First-principles data

1. rhombohedral LiPb2MnO6 (R3, No. 146): r2SCAN density of states at the Fermi level with spin-orbit coupling 0.10 per eV per atom
2. orthorhombic Co2Ir (Pnma, No. 62): r2SCAN density of states at the Fermi level with spin-orbit coupling 0.90 per eV per atom, cohesion energy calculated with SO coupling 5.17 eV atom⁻¹
3. monoclinic Mg2Ag7Sn2 (C2/m, No. 12): r2SCAN density of states at the Fermi level with spin-orbit coupling 0.26 per eV per atom
4. monoclinic MgBi2 (C2/m, No. 12): r2SCAN+rVV10 density of states at the Fermi level with spin-orbit coupling 0.36 per eV per atom